- KBeF3 [P212121]: DFT (r2SCAN) unit cell volume 290.4 Å³, number of formula units Z 4
- Y2Ir2Ga [Immm]: DFT (r2SCAN) unit cell volume 201.0 Å³, number of atoms in the cell 10
- LaPd5Al4 [P4/mmm]: r²SCAN+SOC unit cell volume (10 atoms) 158.9 Å³
- BaRa3Te4 [Pm-3m]: DFT (PBEsol) unit cell volume 357.4 Å³, number of formula units Z 1